[HSE06+SOC] melilite-type dicalcium magnesium disilicate, p-type carriers: Seebeck coefficient at 300 K (doping 1e+18 per cm³) = 753 μV/K, Seebeck coefficient at 300 K (doping 1e+19 per cm³) = 555 μV/K, Seebeck coefficient at 300 K (doping 1e+20 per cm³) = 359 μV/K, Seebeck coefficient at 300 K (doping 1e+21 per cm³) = 180 μV/K
[r2SCAN with HSE06 band edges] tetragonal PbTiO3 [P4mm], N on O's site, site 2c at 0.5 0 0.35: zero phonon line (electron capture at charge 0) = 2.43 eV, mean phonon energy (electron capture at charge 0) = 55 meV
[DFT-r2SCAN] tetragonal GaBiO2S [P4mm]: energy of formation = -1.34 eV per atom
[DFT-r2SCAN] orthorhombic ZnHf3N [Cmcm]: interband ε2 (0.5 eV) = 30, interband ε2 (0.75 eV) = 18, interband ε2 (1 eV) = 19, interband ε2 (1.25 eV) = 18, interband ε2 (1.5 eV) = 15, interband ε2 (2 eV) = 18